Calculated properties

Q: What does MACE-MPA-0 (machine-learned potential) give for NiSbAs (Pmn21)?
A: The cell volume V is 113.5 Å³ and the number of atoms in the cell is 6.

Task: estimate the DFT-r2SCAN result for CrGeON (Pmc21).
Answer: cell volume V 95.68 Å³ and number of formula units Z 2

Q: What does PET-OMat-S (machine-learned potential) give for BaLaGa4 (P6/mmm)?
A: The cell volume V (Z = 1) is 160.9 Å³.

Q: What does MACE-MPA-0 (machine-learned potential) give for CuHgO2 (P3m1)?
A: The cell volume V is 58.09 Å³ and the number of atoms in the cell is 4.